Calculated properties

With r²SCAN+rVV10, we obtain for hexagonal Sc2Al [P63/mmc] a magnetic moment of 0.77 μB/formula unit.
With r²SCAN, we obtain for trigonal LiYMgBN3 [P3m1] a net magnetic moment of 0.00 μB/formula unit.